Q: What does HSE06+D3 give for W₃S₇Br₄ [P2₁/m, No. 11]?
A: The heat of formation is -0.5 eV atom⁻¹.

Q: What does DFT-PBEsol give for PbHgSe₂ [P4/mmm, No. 123]?
A: The heat of formation is -0.1 eV atom⁻¹.

Task: estimate the DFT-r2SCAN result for Pt₂InGa₃ [Pmc2₁, No. 26].
Answer: heat of formation -0.5 eV atom⁻¹

Task: estimate the TM result for MnGa₄ [Im-3m, No. 229] (remark: doubtful: it includes the strain energy of another functional's geometry).
Answer: heat of formation -0.2 eV atom⁻¹

Q: What does DFT-r2SCAN give for NaAg₃F₆ [Amm2, No. 38]?
A: The heat of formation is -1.6 eV atom⁻¹.

Q: What does r2SCAN+rVV10 give for Pb7SiTe8 [Fm-3m]?
A: The heat of formation is -0.4 eV atom⁻¹.

Q: What does DFT-r2SCAN give for Sr2IrAgN [P4/mmm]?
A: The heat of formation is -0.6 eV atom⁻¹.

Task: estimate the DFT-PBEsol result for Au₄AgBi [C2/m, No. 12].
Answer: heat of formation 0.0 eV atom⁻¹